First-principles data

crystal	space group	functional	result
CrNb₆	C2/m, No. 12	HSE12s	volume of the unit cell 238.0 Å³; number of atoms in the cell 14
CdCuTh₄	I422, No. 97	GGA-PBEsol	volume of the unit cell 316.4 Å³; number of formula units Z 2
cubic O₆Pb₂ScTa	-	HSE	volume of the unit cell (40 atoms) 535.9 Å³
α-BeCl2	Ibam	PET-MAD-S 1.6+D3(BJ) (machine-learned potential)	volume of the unit cell (Z = 4) 259.0 Å³; volume per atom 21.58 Å³
Ag₂S₄W	I4̄2m, No. 121	rVV10	volume of the unit cell 345.8 Å³; number of formula units Z 2
Al₂BGaSb₄	Pm, No. 6	DFT-LDA	volume of the unit cell 203.5 Å³; number of atoms in the cell 8
AgAl₃Co₂	P4/mmm, No. 123	MS-PBEl	volume of the unit cell 77.70 Å³; number of atoms in the cell 6
O₄TaTi	P4̄m2, No. 115	PET-OMat-S (machine-learned potential)	volume of the unit cell 62.43 Å³; number of atoms in the cell 6
Rb2BaSnI6	R3	r²SCAN	volume of the unit cell (hexagonal axes) 1539 Å³; number of formula units Z 3
GaIn₂P₃	Imm2, No. 44	PET-OMat-S (machine-learned potential)	volume of the unit cell (Z = 2) 293.4 Å³; volume per atom 24.45 Å³
Hf₃O₈Zr	C222, No. 21	MACE-MPA-0 (machine-learned potential)	volume of the unit cell (24 atoms) 346.6 Å³; volume per atom 14.44 Å³
CoY₃Zn₂	P4/mmm, No. 123	MACE-MPA-0 (machine-learned potential)	volume of the unit cell 129.1 Å³; number of formula units Z 1
Na2CoAlF7	Imma	PBE+U	volume of the unit cell (Z = 4) 550.4 Å³; volume per atom 12.51 Å³
Al5N3As2	I-4m2	GGA-PBE	volume of the unit cell (20 atoms) 294.5 Å³
AuBaSi	P2₁3, No. 198	r²SCAN	volume of the unit cell 317.9 Å³; number of atoms in the cell 12
CdGeP₂	Pna2₁, No. 33	r²SCAN	volume of the unit cell (Z = 4) 359.8 Å³